At the r2SCAN meta-GGA level, Li4V2O7 in C2/m shows a total magnetic moment of 0.00 μB/formula unit.
At the r2SCAN meta-GGA level, FeRhSr₃O₆ in R3̄c shows a total magnetic moment of 5.00 μB/formula unit.